Computed values

Task: estimate the Boltzmann equation in PET-OMat, on a structure that the potential relaxed and DFT didn't result for K3Ni2O4 (space group #63) (temperature: 300) (remark: without scattering by spins).
Answer: bb component of the lattice thermal conductivity tensor at 300 K (BTE with MLIP force constants) 1.63 W m⁻¹ K⁻¹ and lattice thermal conductivity κL in the c direction at 300 K from the phonon BTE with a machine learning interatomic potential 4.30 W m⁻¹ K⁻¹